Calculated properties

VRu₂Rh [P4/mmm, no. 123] | r2SCAN | L*: 88 | a* value: -2 | CIE b*: -1 | CIELAB chroma C*: 2
CsBeTiTe₃ [P2₁/m, no. 11] | r2SCAN+rVV10 | magnetization M: 0.17 Bohr magnetons per atom
ordered Hg₀.₂₅Zn₀.₇₅Se₀.₅Te₀.₅ [R3m, no. 160], ε_[11̄00] = +2%, uniaxial | r2SCAN | lowest optical phonon frequency at Γ (imaginary shown as negative): 19.53 cm^-1
La₄Pt₃Zn [Pmm2, no. 25], Hg replacing Zn, 1-in-4 replacement | vdW-DF3-opt1 (remark: doubtful: it includes the strain energy of another functional's geometry) | ΔE_sub: -0.32 eV
zinc-blende SiC, Be replacing Si, in the growth environment that most promotes this defect | r2SCAN with HSE06 band edges (remark: further charges may be stable) | ΔEf(q = -1) with the Fermi energy at the VBM: 4.53 eV | ΔEf(q = -2) with the Fermi energy at the VBM: 5.96 eV
AlV7O16 [C2/c] | r2SCAN+U | shear modulus of elasticity: 106 GPa | E-modulus: 270 GPa
BaCaMgZn [F-43m] | r2SCAN | unscreened Drude plasma energy: 3.32 eV | lowest-energy plasmon: 8.75 eV | quasi-static Q_LSPR (−ε1/ε2) at 633 nm: 0.53 | fraction of incident sunlight absorbed by an opaque specimen: 38 % | fraction of daylight transmitted by a 10-nm-thick film: 38 % | avg. Im ε_inter for λ from 800 to 2500 nm: 26
Li₄PN₃ [Cc, no. 9] | r2SCAN | ΔEf: -0.83 eV per atom
Cu2MgGeTe4 [I-42m] | r2SCAN | atomic volume: 28.4 A^3/atom
VMnCo2 [Fm-3m] | r2SCAN | unscreened Drude plasma energy: 3.82 eV | lowest-energy plasmon: 15.69 eV | fraction of incident sunlight absorbed by an opaque specimen: 41 % | fraction of daylight transmitted by a 10-nm-thick film: 10 % | avg. Im ε_inter for λ from 800 to 2500 nm: 25
CaZr(AsO₄)₂ [I4̄m2, no. 119], for T = 300 K | r2SCAN | 50% quantile of the κL-weighted phonon frequency distribution for a 100 nm grain size: 99 cm^-1 | 90% quantile of the κL-weighted phonon frequency distribution for a 100 nm grain size: 221 cm^-1
diaboleite (Pb₂Cu(OH)₄Cl₂) | r2SCAN+U+rVV10 | energy above the hull (EAH): 0.0 meV atom⁻¹ | calculated density: 5.51 g/cm3 | formation energy with SOC: -1.141 eV per atom; vs expt.: density = 5.42 g/cm³ (diaboleite, single crystal, microbalance)
Sr₂SeO₅ [I4mm, no. 107] | r2SCAN | wavenumber ν̃ of the most intense IR line: 493 cm^-1 | IIR of the strongest band: 1265 km/mol | summed IR intensity ΣI_IR: 3408 km/mol | highest polar longitudinal optical phonon frequency: 881 cm^-1
Bi₃RhO₇(110) slab [C222₁, no. 20], terminated by a half-occupied layer of O over 2 O and 2 Bi and, on the other side, terminated by a half-occupied layer of O over 3 O | r2SCAN | surface energy averaged over both terminations: 0.68 J m⁻² | average isotropic surface stress (positive = tensile): 0.3 N/m
B20 CoSi [P2₁3, no. 198] | PBE | ΔEf: -0.60 eV per atom; vs expt.: formation enthalpy = -100.4 kJ/mol, or -0.5203 eV/atom (298 K)
Ni₂AuCuSn₄ [P3̄1m, no. 162] | r2SCAN+rVV10 | ΔEf: -0.17 eV per atom
V₂CrRh₉ [P4/mmm, no. 123] | r2SCAN | ρλ product along the least favorable axis: 11.0 ×10⁻¹⁶ Ω m² | spin polarization of the current: -12 %
InO [I4/mmm] | r2SCAN | static dielectric constant ε0: 10.2
HgTi₁₅O₃₂ [P1̄, no. 2] | r2SCANh | magnetization M: 0.00 Bohr magnetons per atom
ordered Mg₀.₅Cd₀.₅Te [Cm, no. 8] | r2SCAN0 | computed lowest direct bandgap: 3.239 eV
KFeIO₆ [P312, no. 149] | r2SCAN | cohesive energy (E_coh): 3.66 eV per atom | calculated density: 3.98 g/cm3 | formation energy with SOC: -1.000 eV per atom
CaAl2Si2-type BaCd₂As₂, Cd-on-As antisite defect | r2SCAN+rVV10 with HSE06 band edges (remark: further charges may be stable) | ZPL position for electron capture by a center of charge +2: 0.73 eV | relaxation energy E_rel (electron capture, initial charge +2): 0.22 eV | ⟨ħω⟩ (e⁻ capture, initial q = +2): 12 meV | lower limit of the Huang-Rhys parameter for electron capture at q = +2: 18.8 | classical barrier for electron capture by multiphonon emission at a center of charge +2: 0.30 eV | photoluminescence peak energy for radiative recombination of a conduction-band electron with the defect in charge state +2: 0.51 eV
AgScS₂ [P3̄m1, no. 164] | r2SCAN | valence-band separation Ev1 − Ev2: 0.00 eV
Y₂Ag₃ScTe₆ [C2/m, no. 12] | r2SCAN+rVV10 | valence-band separation Ev1 − Ev2: 0.00 eV
AmPO₄ [P2₁/c, no. 14] | r2SCAN | electron effective mass at 5° from the a axis: 8.9 m_0 | electron effective mass along a direction 5° from the reciprocal axis c*: 40 m_0
YMgGaS₄ [Imma, no. 74], for T = 600 K | r2SCAN | 50% quantile of the κL-weighted phonon frequency distribution for a 100 nm grain size: 60 cm^-1 | 90% quantile of the κL-weighted phonon frequency distribution for a 100 nm grain size: 159 cm^-1
La₉Co₂Bi₉ [I4/mmm, no. 139] | PBEsol | maximum atomic magnetic moment μ_max: 1.19 μB | saturation magnetization: 0.04 T | abs(P(EF)): 55 % | energy of the lowest non-ferromagnetic order relative to the ferromagnetic state: 4 meV per magnetic atom
SiO₂ [C222₁, no. 20], uniaxial strain ∥ [001]: +4.5%, transverse dimensions constant | r2SCAN (remark: doubtful: the cell's symmetry or starting geometry may have kept it from a lower structure) | lowest optical phonon frequency at Γ (imaginary shown as negative): 19.74 cm^-1 | one-third of the trace of the high-frequency dielectric tensor: 2.104; vs expt.: unstrained SiO2 (α-quartz, P3121): electronic permittivity = 2.4
KAu(SO4)2 [P-1] | r2SCAN | electron DOS effective mass: 16 m_0 | effective density of states for electrons at room temperature: 1.6e+21 per cm³ | energy difference between the first and second conduction bands: 3.24 eV | hole effective mass: 3.4 m_0 | hole density-of-states effective mass: 3.9 m_0 | valence band effective density of states Nv at room temperature: 1.9e+20 per cm³
B₂CS [I4̄2d, no. 122] | HSE06 | computed bandgap: 2.21 eV
LuNiSb (110)/Si (110) heterointerface | r2SCAN+rVV10 with HSE06 band edges | valence-band offset (LuNiSb minus Si): 0.48 eV | conduction-band offset (LuNiSb minus Si): -0.29 eV
AgGa₅S₈ [P4̄2m, no. 111] | r2SCAN | magnetization M: 0.00 Bohr magnetons per atom